At the r2SCAN level, tetragonal Ni2Pd3Au (space group P4mm) shows a mass per unit volume of 12.56 g/cm³, a signed distance to the hull of all other phases (positive above) of 29 meV atom⁻¹, a cohesive energy of 4.19 eV atom⁻¹ and a total density of states (TDOS) at E_F of 0.59 per eV per atom.
At the r2SCAN+U level, triclinic FeSnF6 (space group P-1) shows a mean on-site interatomic force constant (IFC) for Fe of 186 N/m, a mean on-site interatomic force constant (IFC) for Sn of 556 N/m and a mean on-site interatomic force constant (IFC) for F of 131 N/m.
At the r2SCAN level, triclinic Sr2Cu(HSeO3)2(SeO3)2 (space group P-1) shows an isochoric specific heat capacity (298 K) of 0.505 J/g·K.
At the PBEsol level, orthorhombic GeSiC3 (space group Imm2) shows a density of states within about 0.2 eV of the Fermi energy of 0.082 states/eV per atom.
At the r2SCAN level, Y2Ga3Ge (space group Pmm2) shows a mass per unit volume of 6.19 g/cm³, a signed distance to the hull of all other phases (positive above) of -2 meV atom⁻¹, a cohesive energy of 4.20 eV atom⁻¹ and a total density of states (TDOS) at E_F of 0.29 per eV per atom.
At the LDA level, monoclinic SrAuO2 (space group C2/m) (uniaxial strain ∥ [010]: -1.5%, transverse dimensions constant) shows a calculated direct band gap of 1.753 eV.
According to HSE06, Sr2FePdO6 (space group R-3) has a calculated E_gap of 0.00 eV.
At the r2SCAN level, YMoN3 (space group Cmcm) shows an elastic constant C11 of 316 GPa, an elastic constant C12 of 120 GPa, an elastic constant C13 of 103 GPa, an elastic constant C22 of 230 GPa, an elastic constant C23 of 60.4 GPa and an elastic constant C33 of 301 GPa.
According to r2SCAN, rhombohedral Ca3Ni6PtB2 (space group R-3m) has a (ρλ)_max (worst transport axis) of 55.3 ×10⁻¹⁶ Ω m².
At the r2SCAN level, the 99Ru Mössbauer spectrum of CaRuRhP2 (space group I-4m2) shows a Ru Mössbauer isomer shift with respect to ruthenium metal of -0.48 mm/s, a nuclear quadrupole coupling constant of ruthenium of -0.18 mm/s, a zz component of the Ru electric-field-gradient tensor in its principal axis system of -2.30 ×10²¹ V/m² and an electric field gradient asymmetry η at the ruthenium nucleus of 0.00.
At the PBEsol level, the (11-20) surface of In4AlN3P2 (space group R3m) (5.5 Å film) shows a γ_surf of 0.68 J m-2.
At the r2SCAN level, hexagonal K2PbO3 (space group P6_3/mcm) shows a zz component of the Pb electric-field-gradient tensor in its principal axis system of 5.32 ×10²¹ V/m², an electric field gradient asymmetry η at the lead nucleus of 0.00, a zz component of the O electric-field-gradient tensor in its principal axis system of -9.06 ×10²¹ V/m², an electric field gradient asymmetry η at the oxygen nucleus of 0.82, a magnitude of C_Q(O) of 5.61 MHz and a highest nuclear quadrupole resonance frequency of oxygen of 1.53 MHz.
At the r2SCAN+D3(BJ) level, triclinic C28H30O2S2 (space group P-1) shows a d_max from S to its first coordination shell of 1.747 Å.
According to r2SCAN+rVV10, Bi2Te3(0001) [R-3m] on Cs2HgO2(101) [I4/mmm] has an interfacial work of separation of 0.20 J m-2, a shortest nearest-neighbour distance across the interface of 3.83 Å and a dipole-induced potential shift at the interface of 1.26 eV.
At the r2SCAN level, cubic Sr8RuPt3 (space group Pm-3m) shows an E_form of -0.39 eV atom⁻¹.
At the r2SCAN level, AuGe2 (space group Pnnm) shows an Au 5d PDOS per atom integrated over occupied states of 9.4, a band center ε_5d − E_F of occupied Au states of -5.63 eV, a Ge 4s PDOS per atom integrated over occupied states of 1.6, a band center ε_4s − E_F of occupied Ge states of -8.34 eV, a Ge 4p PDOS per atom integrated over occupied states of 2.6 and a band center ε_4p − E_F of occupied Ge states of -3.31 eV.
At the r2SCAN+U level, monoclinic Li8Mn3Hf4O15 (space group Cm) shows a bulk modulus K of 95 GPa.
At the r2SCAN level, KTlSc2S4 (space group P-6m2) shows an E_above_hull of 2 meV atom⁻¹, a cohesive energy of 4.66 eV atom⁻¹, a mass per unit volume of 4.15 g/cm³ and a SOC-corrected formation energy of -1.793 eV atom⁻¹.
According to SG4, a (100) film of CaCu9Cd2 (about 8 Å thick, with Hg for the outermost Cd) has a calculated E_gap of 0.00 eV.
At the r2SCAN level, tetragonal LaPtGaAl2 (space group I4mm) shows a La 5d projected DOS at the Fermi level (states/eV per La atom) of 0.84, a La 4f projected DOS at the Fermi level (states/eV per La atom) of 0.096, a Pt 5d projected DOS at the Fermi level (states/eV per Pt atom) of 0.21, a Ga 4s projected DOS at the Fermi level (states/eV per Ga atom) of 0.025, a Ga 4p projected DOS at the Fermi level (states/eV per Ga atom) of 0.25 and an Al 3p projected DOS at the Fermi level (states/eV per Al atom) of 0.38.
At the r2SCAN level, orthorhombic MnMoN2 (space group Pbcm) shows a net magnetization of 0.00 μB per atom.
At the r2SCAN level, HfTi2Ga (space group P4/mmm) shows an average volume per atom of 17.5 Å^3/atom.
According to r2SCAN, Bi4Cu4S9 (space group Pnma) has a hole effective mass along the b axis of 0.31 m_0, an effective mass of holes in the a direction of 5.5 m_0 and an effective mass of holes in the c direction of 29 m_0.
At the r2SCAN level, orthorhombic Cs2MgH4 (space group Pnma) shows a √⟨u_a²⟩ of Cs at 298 K of 0.170 Å, a Cs rms displacement from equilibrium along b, ⟨u_b²⟩^(1/2), at 298 K of 0.181 Å, an rms vibrational amplitude of cesium in the c direction at 298 K of 0.185 Å, a √⟨u_a²⟩ of Mg at 298 K of 0.151 Å, a Mg rms displacement from equilibrium along b, ⟨u_b²⟩^(1/2), at 298 K of 0.155 Å and an rms vibrational amplitude of magnesium in the c direction at 298 K of 0.151 Å.